At the spin-polarised G0W0 from r2SCAN (with PBEsol+U's spin-orbit coupling added) level, tetragonal V$_2$MnO$_4$ in I4$_1$/a (start: r²SCAN) shows a CBM exchange splitting Δ$_{ex}$ (G₀W₀/r²SCAN + SOC) of 0.25 eV and an onset of unoccupied d states measured from the conduction band bottom (G0W0+SOC, r2SCAN starting point) of 0.00 eV.
According to spin-polarised G0W0 from r2SCAN (with PBEsol+U's spin-orbit coupling added), lithium nickel oxide (LiNiO$_2$) in P2$_1$/c (start: r²SCAN) has a CBM exchange splitting Δ$_{ex}$ (G₀W₀/r²SCAN + SOC) of 0.00 eV and an onset of unoccupied d states measured from the conduction band bottom (G0W0+SOC, r2SCAN starting point) of 0.00 eV.
At the spin-polarised G0W0 from r2SCAN (with PBEsol+U's spin-orbit coupling added) level, VCrO$_3$ in R$\bar{3}$ (start: r²SCAN) shows a CBM exchange splitting Δ$_{ex}$ (G₀W₀/r²SCAN + SOC) of 0.00 eV and an onset of unoccupied d states measured from the conduction band bottom (G0W0+SOC, r2SCAN starting point) of 0.00 eV.